Computed values

We ran r2SCAN on Li2CaSiSe4 [I-4] and found that its unit cell volume is 417.9 Å³ and its number of formula units Z is 2.
We ran PBE on Ir2PtNiAl4 [Pm] and found that its unit cell volume (Z = 1) is 111.9 Å³.
We ran r2SCAN on RbTa(PO₄)₂ [C2/m] and found that its unit cell volume (Z = 2) is 380.4 Å³ and its volume per atom is 15.85 Å³.
When Ti3Rh5 [Pbam] is calculated with r2SCAN, the unit cell volume is 229.6 Å³ and the number of formula units Z is 2.
When Be₂TaVGa₂ [P6̄m2] is calculated with PBEsol, the unit cell volume (6 atoms) is 75.76 Å³ and the volume per atom is 12.63 Å³.
When HfZrS₂Se₂ [P2/m] is calculated with HSE06+D3(BJ), the unit cell volume is 135.3 Å³ and the number of atoms in the cell is 6.
We ran r2SCAN on Sm5Ir2O12 [C2/m] and found that its unit cell volume is 535.4 Å³ and its number of formula units Z is 2.
When double perovskite cesium sodium bismuth chloride is calculated with r2SCAN, the unit cell volume is 1279 Å³ and the number of formula units Z is 4.
We ran PET-MAD-S 1.6 (machine-learned potential) on In₂Se₅ [I4/m] and found that its unit cell volume (14 atoms) is 395.6 Å³.
We ran r2SCAN+rVV10 on RbSnS₃ [P1̄] and found that its unit cell volume (Z = 2) is 280.5 Å³.
When Sr₄Pd₉Ag₄H₂ [R3̄m] is calculated with r2SCAN, the unit cell volume (hexagonal axes, 57 atoms) is 1076 Å³.
When Rb2TaNbO6 [P4/mmm] is calculated with PBE, the unit cell volume is 134.6 Å³ and the number of atoms in the cell is 10.
We ran MACE-MPA-0 (machine-learned potential) on Li₂InGaTe₄ [I4̄] and found that its unit cell volume (16 atoms) is 511.0 Å³ and its volume per atom is 31.94 Å³.
We ran r2SCAN on Ti₅Te [C2/m] and found that its unit cell volume is 212.7 Å³ and its number of atoms in the cell is 12.
When sphalerite zinc telluride is calculated with LDA, the unit cell volume is 216.9 Å³ and the number of formula units Z is 4.
When H₄SnNCl₃ [R3] is calculated with HSE06, the unit cell volume (hexagonal axes, 27 atoms) is 559.7 Å³.
When BaRhPdInPb [P4/nmm] is calculated with r2SCAN, the unit cell volume is 249.3 Å³ and the number of formula units Z is 2.
We ran LDA on Zn₂GeS₃ [P3m1] and found that its unit cell volume (6 atoms) is 125.6 Å³ and its volume per atom is 20.93 Å³.
When cubic SrHfO3 [Pm-3m] is calculated with PBEsol, the unit cell volume (5 atoms) is 68.71 Å³.
When Cs2ZnGe3S8 [P21/c] is calculated with r2SCAN0 (remark: it relaxed far from the starting structure), the unit cell volume (56 atoms) is 1608 Å³.
We ran LAK on RhCu [P4/nmm] and found that its unit cell volume is 54.07 Å³ and its number of formula units Z is 2.
When In3Al2PAs4 [Imm2] is calculated with HSE06, the unit cell volume is 510.6 Å³ and the number of formula units Z is 2.
We ran MACE-MPA-0 (machine-learned potential) on RuMo2Si6 [P-3m1] and found that its unit cell volume is 133.8 Å³ and its number of formula units Z is 1.
When holmium nickel borocarbide [I4/mmm] is calculated with SevenNet-0 (machine-learned potential), the unit cell volume (12 atoms) is 129.3 Å³.